Calculated properties

At the ab initio molecular dynamics (r2SCAN, at a learned potential's melting point) level, FeB-type CuLa shows a V_solid at the calculated melting point Tm (ab initio MD) of 25.67 Å^3/atom.